Formula; Space group; Case; Theory; Remark; Result
Ga4Sb2SnTe; I-42m; O_i; r2SCAN+rVV10; -; "volume change on inserting one O atom 13.1 Å³; total magnetic moment of the cell with one extra O atom relative to the pristine cell 0.00 μB"
Ni2GeO4 (nickel orthogermanate); Fd-3m; -; r2SCAN+U+rVV10; -; mean atomic volume 9.9 Å^3/atom
HfNiTe2; Cmce; -; r2SCAN+rVV10; -; electronic density of states at the Fermi level N(EF) 0.17 per eV per atom
Al4SnS7; Pmn21; at 600 K; r²SCAN; -; "frequency below which phonons contribute 50% of κL 32 cm⁻¹; frequency below which phonons contribute 90% of κL 152 cm⁻¹"
Bi2CLa2Sc2; I4/mmm; -; r2SCAN+rVV10; metallic, and in good metals electrons carry most of the heat; "Pugh's ratio B/G 1.74; longitudinal wave velocity 4.14 km/s; transverse sound velocity 2.36 km/s; mean acoustic wave velocity 2.62 km/s; Debye characteristic temperature 265 K; minimal lattice thermal conductivity (k_min) 0.57 W/(m K)"
Ge3S2SeY6; C2/m; paired Ge-on-Y and Y-on-Ge antisites, charge: 0; r²SCAN; -; defect formation energy E_form of a closely spaced antisite pair 7.55 eV
Ac2TiVS6; P21/c; -; r2SCAN+SOC; -; "orbital magnetic moment of titanium with spins along the b axis 0.000 μB; orbital magnetic moment of vanadium with spins along the b axis -0.024 μB"
BaNaP; P-62m; at 600 kelvin; r2SCAN+rVV10; -; "cubic anharmonic force as a percentage of the harmonic force at classical thermal displacements 26; percentage share of four-phonon interactions in the scattering of heat-conducting phonons 11; wave-like tunneling share of κL in percent 15"